First-principles data

When Na₃CaCe₂S₆ (space group C2/m, monoclinic) is calculated with r²SCAN, the cell volume V is 571.9 Å³ and the number of atoms in the cell is 24.
When AgAl (space group C2/m, monoclinic) is calculated with r²SCAN, the cell volume V (16 atoms) is 263.5 Å³.
When BaSrZr₂O₆ (space group Cmmm, orthorhombic) is calculated with PBE, the cell volume V is 295.9 Å³ and the number of formula units Z is 2.
When Sr₄Bi₂S (space group Cmce, orthorhombic) is calculated with r2SCAN+rVV10, the cell volume V is 1049 Å³, the number of atoms in the cell is 28 and the volume per atom is 37.47 Å³.
When Pb4Ta2O9 (space group P-3m1) is calculated with PBE, the cell volume V (Z = 1) is 245.0 Å³.
When MgHgTe₂ (space group C2/c, monoclinic) is calculated with r²SCAN, the cell volume V (16 atoms) is 528.9 Å³ and the volume per atom is 33.06 Å³.
When Zr₂Nb₂Pd (space group I4/mmm, tetragonal) is calculated with r²SCAN, the cell volume V (10 atoms) is 190.4 Å³.
When Pr2NiFeO6 (space group P21/c) is calculated with r2SCAN+U, the cell volume V (20 atoms) is 234.2 Å³.